Computed values

* CoSc2 in I4/mcm: BLYP net moment per formula unit 0.00 μB